Simulation summary

crystal & space group & method & result \\
\hline
AgPdCuBi & P3m1 & DFT-PBEsol & unit cell volume (Z = 1) 73.56 Å³; volume per atom 18.39 Å³ \\
alpha-RhBi2 & - & MACE-MPA-0 (machine-learned potential) & unit-cell volume 304.4 Å³; number of atoms in the cell 12 \\
PbSnOF2 & C2/m & r2SCAN+rVV10 & cell volume 373.2 Å³; number of atoms in the cell 20 \\
Cd5Se3Te2 & R3m & MACE-MPA-0 (machine-learned potential) & cell volume (hexagonal axes) 983.9 Å³; number of formula units Z 3; volume per atom 32.80 Å³ \\
Sn2S2SeTe & P3m1 & DFT (LDA) & unit cell volume 144.6 Å³; number of atoms in the cell 6 \\
LuCuGe & P6_3/mmc & BEEF-vdW & cell volume (Z = 2) 111.0 Å³ \\
In7GaP5As3 & P3m1 & DFT (r2SCAN) & cell volume (16 atoms) 416.4 Å³ \\
Ca3MgGe4O12 & Pm & SevenNet-l3i5 (machine-learned potential) & unit cell volume 210.6 Å³; number of formula units Z 1 \\